Calculated properties

When HfRh3 on InP(001) is calculated with r²SCAN, the interfacial energy is -0.29 J m⁻².

When LaRh3 on ZnS(110) is calculated with r²SCAN, the interfacial energy is -0.51 J m⁻².

We ran r²SCAN on a ZrNi₂Ga contact on AlGaN₂(0001) and found that its interfacial energy is 0.90 J m⁻².

We ran r²SCAN on a Lu₃Si₅ contact on GaSb(110) and found that its interfacial energy is -0.30 J m⁻².

We ran r²SCAN on ZrSi2 on InGaAs2(001) and found that its interfacial energy is -0.0235 J m⁻².

We ran r²SCAN on OsO2 on Si(110) and found that its interfacial energy is -4.97 J m⁻².

We ran r²SCAN on V3Pd on InP(110) and found that its interfacial energy is 0.26 J m⁻².

We ran r²SCAN on a NbNi₃ contact on CdTe(110) and found that its interfacial energy is 1.06 J m⁻².